First-principles data

| Compound | Symmetry | Case | Functional | Remark | Base-10 logarithm of the lithium tracer diffusivity D* (or its upper bound) at 600 K and 2% vacancies on the Li sublattice, by MD using a DFT-corrected machine-learning potential [cm²/s] | Base-10 logarithm of the partial ionic conductivity of lithium at 600 K with 2% of Li sites unoccupied (value or upper bound) [log₁₀ of S/cm] |
|---|---|---|---|---|---|---|
| Li4O3H2 | C2/m | element: Li, temperature: 600, vacancies: 2 | PET-MAD corrected by r2SCAN, by classical dynamics | an upper limit | -6.21 | -1.01 |